Computed values

rhombohedral ZrTi₂TaN₄ [#160]
functional: PBEsol
unit cell volume (hexagonal axes, Z = 3): 245.0 Å³

WMo [R3]
functional: r2SCAN
volume of the unit cell (hexagonal axes): 384.2 Å³
number of formula units Z: 12

Ag2PbSnCl6 [R3]
functional: LDA
conventional cell volume (hexagonal axes, 30 atoms): 748.9 Å³

orthorhombic CoSi [#71]
functional: r²SCAN+rVV10
unit-cell volume (8 atoms): 91.15 Å³
volume per atom: 11.39 Å³

orthorhombic TiB [#62]
functional: r²SCAN+rVV10
conventional cell volume: 84.40 Å³
number of formula units Z: 4
volume per atom: 10.55 Å³

tetragonal Cu₂Sb₂O₂SSe [#99]
functional: HSE06
unit cell volume: 125.5 Å³
number of atoms in the cell: 8

Zr6PtZn [Pm-3]
functional: HISS
unit cell volume (8 atoms): 163.9 Å³
volume per atom: 20.49 Å³

elpasolite Cs₂KAlF₆
functional: r2SCAN
conventional cell volume: 695.6 Å³
number of formula units Z: 4
volume per atom: 17.39 Å³

orthorhombic Ba₃Ga₂Si₂ [#71]
functional: r2SCAN
unit cell volume (Z = 2): 428.4 Å³
volume per atom: 30.60 Å³

orthorhombic CoVReO₇ [#36]
functional: r²SCAN+U
volume of the unit cell (Z = 4): 740.4 Å³
volume per atom: 18.51 Å³

triclinic ordered AuIn₀.₅Ga₀.₅Te₂ [#1]
functional: r²SCAN+D3(BJ)
volume of the unit cell (8 atoms): 244.5 Å³

cubic TaMnIrAl [#216]
functional: r2SCAN
volume of the unit cell: 224.6 Å³
number of formula units Z: 4
volume per atom: 14.04 Å³

orthorhombic Fr₂Sb₃ [#69]
functional: r²SCAN+rVV10
volume of the conventional unit cell: 1972 Å³
number of atoms in the cell: 40

Li2TiWO6 [P4/m]
functional: MACE-MPA-0 (machine-learned potential)
cell volume (10 atoms): 110.2 Å³

rhombohedral Li₄FeAl₃O₈ [#166]
functional: PBE+U
unit cell volume (hexagonal axes, Z = 3): 410.4 Å³
volume per atom: 8.550 Å³

TlAlS2 [I-4m2]
functional: PET-MAD-S 1.6 (machine-learned potential)
volume of the unit cell: 185.7 Å³
number of formula units Z: 2
volume per atom: 23.22 Å³

trigonal Cd₅ZnTe₆ [#156]
functional: r2SCAN
volume of the unit cell (Z = 1): 409.5 Å³

UCoAl [P-62m]
functional: SevenNet-l3i5 (machine-learned potential)
conventional cell volume (Z = 3): 149.6 Å³

Mg3ZnO4 [Cmmm]
functional: r2SCAN
conventional cell volume: 150.4 Å³
number of formula units Z: 2

cubic ordered CuI₀.₇₅Cl₀.₂₅ [#215]
functional: LDA
cell volume: 192.6 Å³
number of atoms in the cell: 8
volume per atom: 24.08 Å³

Li2GeSe3 [Cmc21]
functional: r²SCAN+rVV10
conventional cell volume: 563.5 Å³
number of formula units Z: 4
volume per atom: 23.48 Å³

Hf3Si2 [P4/mbm]
functional: SOGGA
conventional cell volume: 174.5 Å³
number of atoms in the cell: 10
volume per atom: 17.45 Å³

tetragonal SrIr₂Ge₂ [#139]
functional: r2SCAN
volume of the unit cell (Z = 2): 190.4 Å³

tetragonal MnMo₃Ga₄ [#123]
functional: PET-OMat-S (machine-learned potential)
remark: not the ground state
unit-cell volume (8 atoms): 121.7 Å³
volume per atom: 15.21 Å³